When Fe6HP2 (#225) is calculated with r²SCAN, the cell volume V is 389.2 Å³ and the number of atoms in the cell is 36.